ordered HgS₀.₅Se₀.₅ (space group R3m, no. 160) by PET-OMat-S (machine-learned potential) => volume of the unit cell (hexagonal axes, 12 atoms) 346.4 Å³
La₃SnN (space group R3̄m, no. 166) by DFT-r2SCAN => unit cell volume (hexagonal axes) 1210 Å³, number of formula units Z 9
Na2RuO3 (space group C2/m) by MACE-MPA-0 (machine-learned potential) => unit-cell volume (24 atoms) 281.7 Å³
V₆Zn (space group R3̄, no. 148) by DFT-r2SCAN => conventional cell volume (hexagonal axes, 21 atoms) 283.3 Å³, volume per atom 13.49 Å³
TiRuCoAl (space group Pmmm, no. 47) by DFT (LDA) => unit cell volume 49.92 Å³, number of formula units Z 1
TlRaO₃ (space group I4/mcm, no. 140) by DFT-r2SCAN => unit-cell volume (20 atoms) 327.4 Å³
Ag₃BiSe₄ (space group Pc, no. 7) by DFT-r2SCAN => cell volume (Z = 2) 450.2 Å³, volume per atom 28.14 Å³
Cd₂SiTe₄ (space group I4̄2m, no. 121) by DFT-r2SCAN => cell volume 489.0 Å³, number of formula units Z 2
LaYC₂I₂ (space group Cm, no. 8) by PBE+D3(BJ) => cell volume V (Z = 2) 308.6 Å³
CaMg(BO₃)F (space group Pnma, no. 62) by DFT-r2SCAN => volume of the unit cell (Z = 4) 312.5 Å³
KTa2Se4 (space group Pm) by DFT-PBEsol => volume of the unit cell (7 atoms) 174.4 Å³
LuAgTe₂ (space group P4̄2₁m, no. 113) by DFT-PBEsol => unit cell volume (8 atoms) 217.0 Å³